Calculated properties

r2SCAN meta-GGA predicts that tetragonal Nb-Pt-Cu compound Nb₅Pt₄Cu (P4/mmm) has an E above hull of 44 meV per atom, an E_coh of 6.42 eV atom⁻¹, a D(EF) of 0.60 per eV per atom, a γ_band of 14.2 mJ/(mol K²), a density of 13.67 g/cm^3 and a heat of formation with spin-orbit effects included of -0.539 eV atom⁻¹.